First-principles data

| crystal | symmetry | theory | remark | net moment per formula unit [μB] |
|---|---|---|---|---|
| AgAu₃Hg₂S₄ | P-1, no. 2 | r2SCAN+rVV10 | - | 0.00 |
| Ge₂Ni₆P | P-62m, no. 189 | r2SCAN meta-GGA | - | 0.00 |
| BiFeO₃ | Pna2₁, no. 33 | r2SCAN meta-GGA | - | 0.00 |
| Ru3Ge | Pm-3m | DFT (PBEsol) | another spin order may be lower | 0.57 |
| MnZn3Se4 | P-43m | HSE06 hybrid DFT | other calculations of this phase find no net moment | 5.00 |
| C₁₆H₂₈CuN₂O₂ | C2/c, no. 15 | vdW-DF-cx | another spin order may be lower | 1.00 |
| AlFe | Pm-3m, no. 221 | DFT (PBE) | other calculations of this phase find no net moment | 0.70 |
| Te₅V | Cmcm, no. 63 | r2SCAN+D3(BJ) | other calculations of this phase find no net moment | 1.02 |
| SrCaCdO3 | C2/m | HSE06 hybrid DFT | - | 0.00 |
| Ga₂HgSe₂ | R-3m, no. 166 | r2SCAN+rVV10 | - | 0.00 |
| CoLa₄Pd | C2/c, no. 15 | r2SCAN meta-GGA | - | 0.58 |
| CrF₆NaRb₂ | Fm-3m, no. 225 | DFT (PBE) | - | 3.0 |